Calculated properties

| formula | symmetry | system | functional | remark | result |
|---|---|---|---|---|---|
| InBF4 | Pnma | electrons | HSE06 + SOC | - | thermoelectric power at 600 K and a carrier density of 1e+18 cm⁻³ -617 μV K⁻¹; thermoelectric power at 600 K and a carrier density of 1e+19 cm⁻³ -419 μV K⁻¹; thermoelectric power at 600 K and a carrier density of 1e+20 cm⁻³ -228 μV K⁻¹; thermoelectric power at 600 K and a carrier density of 1e+21 cm⁻³ -86 μV K⁻¹ |
| Hf3SiO8 | P-43m | holes | HSE06 + SOC | The holes are so heavy that they may hop rather than move in bands, which the calculation assumes | thermoelectric power at 600 K and a carrier density of 1e+18 cm⁻³ 898 μV K⁻¹; thermoelectric power at 600 K and a carrier density of 1e+19 cm⁻³ 700 μV K⁻¹; thermoelectric power at 600 K and a carrier density of 1e+20 cm⁻³ 501 μV K⁻¹; thermoelectric power at 600 K and a carrier density of 1e+21 cm⁻³ 302 μV K⁻¹ |
| hexagonal lanthanum oxysulfide | P-3m1 | electron transport | r²SCAN + SOC | - | thermoelectric power at 600 K and a carrier density of 1e+18 cm⁻³ -713 μV K⁻¹; thermoelectric power at 600 K and a carrier density of 1e+19 cm⁻³ -515 μV K⁻¹; thermoelectric power at 600 K and a carrier density of 1e+20 cm⁻³ -323 μV K⁻¹; thermoelectric power at 600 K and a carrier density of 1e+21 cm⁻³ -156 μV K⁻¹ |
| marcasite-type ruthenium diantimonide | - | holes | r²SCAN + SOC | The undoped crystal's own electrons and holes change the coefficient by 10 μV/K or more up to 10¹⁸ per cm³ at 300 K, up to 10²⁰ at 600 K and up to 10²⁰ at 900 K, and the second set's often at heavier doping and lower temperature too. Those values hang on the gap, and on giving electrons and holes the same relaxation time. HSE06 gives these bands a gap of 0.52 eV | thermoelectric power at 600 K and a carrier density of 1e+18 cm⁻³ 91 μV K⁻¹; thermoelectric power at 600 K and a carrier density of 1e+19 cm⁻³ 166 μV K⁻¹; thermoelectric power at 600 K and a carrier density of 1e+20 cm⁻³ 243 μV K⁻¹; thermoelectric power at 600 K and a carrier density of 1e+21 cm⁻³ 130 μV K⁻¹ |
| PdAs2 | Pa-3 | electrons | r²SCAN + SOC | The undoped crystal's own electrons and holes change the coefficient by 10 μV/K or more up to 10²¹ per cm³ at 300 K, up to 10²¹ at 600 K and up to 10²¹ at 900 K, and the second set's often at heavier doping and lower temperature too. Those values, of which some even have their sign reversed, hang on the overlap, and on giving electrons and holes the same relaxation time. r2SCAN can close a real gap. HSE06 gives these bands no gap | thermoelectric power at 600 K and a carrier density of 1e+18 cm⁻³ 21 μV K⁻¹; thermoelectric power at 600 K and a carrier density of 1e+19 cm⁻³ 21 μV K⁻¹; thermoelectric power at 600 K and a carrier density of 1e+20 cm⁻³ 16 μV K⁻¹; thermoelectric power at 600 K and a carrier density of 1e+21 cm⁻³ -30 μV K⁻¹ |
| Ag3CrO4F | P-43m | holes | r²SCAN + SOC | The undoped crystal's own electrons and holes change the coefficient by 10 μV/K or more up to 10¹⁸ per cm³ at 900 K, and the second set's often at heavier doping and lower temperature too. Those values hang on the gap, and on giving electrons and holes the same relaxation time. r2SCAN usually makes a gap too narrow. HSE06 gives these bands a gap of 2.45 eV | thermoelectric power at 600 K and a carrier density of 1e+18 cm⁻³ 730 μV K⁻¹; thermoelectric power at 600 K and a carrier density of 1e+19 cm⁻³ 532 μV K⁻¹; thermoelectric power at 600 K and a carrier density of 1e+20 cm⁻³ 335 μV K⁻¹; thermoelectric power at 600 K and a carrier density of 1e+21 cm⁻³ 151 μV K⁻¹ |
| Al2Ge2O7 | P2_1/c | holes | r²SCAN + SOC | - | thermoelectric power at 600 K and a carrier density of 1e+18 cm⁻³ 820 μV K⁻¹; thermoelectric power at 600 K and a carrier density of 1e+19 cm⁻³ 622 μV K⁻¹; thermoelectric power at 600 K and a carrier density of 1e+20 cm⁻³ 424 μV K⁻¹; thermoelectric power at 600 K and a carrier density of 1e+21 cm⁻³ 229 μV K⁻¹ |
| double perovskite barium magnesium tungstate | - | electron transport | r²SCAN + SOC | - | thermoelectric power at 600 K and a carrier density of 1e+18 cm⁻³ -732 μV K⁻¹; thermoelectric power at 600 K and a carrier density of 1e+19 cm⁻³ -534 μV K⁻¹; thermoelectric power at 600 K and a carrier density of 1e+20 cm⁻³ -337 μV K⁻¹; thermoelectric power at 600 K and a carrier density of 1e+21 cm⁻³ -154 μV K⁻¹ |
| LaAgTiO4 | P4/nmm | electron transport | HSE06 + SOC | - | thermoelectric power at 600 K and a carrier density of 1e+18 cm⁻³ -551 μV K⁻¹; thermoelectric power at 600 K and a carrier density of 1e+19 cm⁻³ -354 μV K⁻¹; thermoelectric power at 600 K and a carrier density of 1e+20 cm⁻³ -164 μV K⁻¹ |
| SrZrSi3O9 | P-6c2 | holes | HSE06 + SOC | - | thermoelectric power at 600 K and a carrier density of 1e+18 cm⁻³ 764 μV K⁻¹; thermoelectric power at 600 K and a carrier density of 1e+19 cm⁻³ 566 μV K⁻¹; thermoelectric power at 600 K and a carrier density of 1e+20 cm⁻³ 368 μV K⁻¹; thermoelectric power at 600 K and a carrier density of 1e+21 cm⁻³ 172 μV K⁻¹ |
| Zn2Sn2As3N | C2 | holes | r²SCAN + SOC | The undoped crystal's own electrons and holes change the coefficient by 10 μV/K or more up to 10¹⁹ per cm³ at 300 K, up to 10²⁰ at 600 K and up to 10²⁰ at 900 K, and the second set's often at heavier doping and lower temperature too. Those values, of which some even have their sign reversed, hang on the gap, and on giving electrons and holes the same relaxation time. r2SCAN usually makes a gap too narrow. HSE06 gives these bands a gap of 0.27 eV | thermoelectric power at 600 K and a carrier density of 1e+18 cm⁻³ -33 μV K⁻¹; thermoelectric power at 600 K and a carrier density of 1e+19 cm⁻³ 74 μV K⁻¹; thermoelectric power at 600 K and a carrier density of 1e+20 cm⁻³ 187 μV K⁻¹; thermoelectric power at 600 K and a carrier density of 1e+21 cm⁻³ 98 μV K⁻¹ |
| thallium hexafluoroantimonate | R-3m | holes | HSE06 + SOC | - | thermoelectric power at 600 K and a carrier density of 1e+18 cm⁻³ 810 μV K⁻¹; thermoelectric power at 600 K and a carrier density of 1e+19 cm⁻³ 612 μV K⁻¹; thermoelectric power at 600 K and a carrier density of 1e+20 cm⁻³ 413 μV K⁻¹; thermoelectric power at 600 K and a carrier density of 1e+21 cm⁻³ 213 μV K⁻¹ |
| 1T-titanium diselenide | - | holes | r²SCAN + SOC | The undoped crystal's own electrons and holes change the coefficient by 10 μV/K or more up to 10²⁰ per cm³ at 300 K, up to 10²¹ at 600 K and up to 10²¹ at 900 K, and the second set's often at heavier doping and lower temperature too. Those values, of which some even have their sign reversed, hang on the overlap, and on giving electrons and holes the same relaxation time. r2SCAN can close a real gap. HSE06 gives these bands no gap | thermoelectric power at 600 K and a carrier density of 1e+18 cm⁻³ -19 μV K⁻¹; thermoelectric power at 600 K and a carrier density of 1e+19 cm⁻³ -18 μV K⁻¹; thermoelectric power at 600 K and a carrier density of 1e+20 cm⁻³ -13 μV K⁻¹; thermoelectric power at 600 K and a carrier density of 1e+21 cm⁻³ 34 μV K⁻¹ |
| wurtzite beryllium telluride | - | electron transport | HSE06 + SOC | - | thermoelectric power at 600 K and a carrier density of 1e+18 cm⁻³ -678 μV K⁻¹; thermoelectric power at 600 K and a carrier density of 1e+19 cm⁻³ -481 μV K⁻¹; thermoelectric power at 600 K and a carrier density of 1e+20 cm⁻³ -291 μV K⁻¹; thermoelectric power at 600 K and a carrier density of 1e+21 cm⁻³ -129 μV K⁻¹ |
| ordered Cd0.75Zn0.25Se | P-43m | holes | HSE06 + SOC | - | thermoelectric power at 600 K and a carrier density of 1e+18 cm⁻³ 612 μV K⁻¹; thermoelectric power at 600 K and a carrier density of 1e+19 cm⁻³ 415 μV K⁻¹; thermoelectric power at 600 K and a carrier density of 1e+20 cm⁻³ 226 μV K⁻¹; thermoelectric power at 600 K and a carrier density of 1e+21 cm⁻³ 91 μV K⁻¹ |
| ZrP2S6 | P42/m | electrons | r²SCAN + SOC | - | thermoelectric power at 600 K and a carrier density of 1e+18 cm⁻³ -576 μV K⁻¹; thermoelectric power at 600 K and a carrier density of 1e+19 cm⁻³ -379 μV K⁻¹; thermoelectric power at 600 K and a carrier density of 1e+20 cm⁻³ -197 μV K⁻¹; thermoelectric power at 600 K and a carrier density of 1e+21 cm⁻³ -78 μV K⁻¹ |